Calculated properties

Compound; Symmetry; Theory; Extinction coefficient κ of the film at a wavelength of 365 nm; Optical constant n of the film at a wavelength of 365 nm
Hf3CuSi3; C2/m; r2SCAN, with independent particles; 2.45; 3.06
TaGeAs; Pnma; r2SCAN, with independent particles; 2.70; 4.11